Simulation summary

r²SCAN predicts that HgAu3Cs6 (P21/m) has a net magnetic moment of 0.00 μB/formula unit.
r²SCAN gives Ni5Ca (P6/mmm) a net magnetic moment of 2.53 μB/formula unit.